Calculated properties

Calculations on Ba4Hf3S10 in #139 with PBEsol yield a cell volume (Z = 2) of 852.7 Å³.

Calculations on Ca6Cu5Si7 in #189 with r2SCAN yield a unit-cell volume of 362.2 Å³ and a number of formula units Z of 1.

With PBEsol, we obtain for Ba2Sr2IrRhO8 in #38 a unit cell volume of 398.5 Å³ and a number of formula units Z of 2.

With PBEsol, we obtain for AlInZr2N4 in Cmmm a unit cell volume of 183.7 Å³ and a number of formula units Z of 2.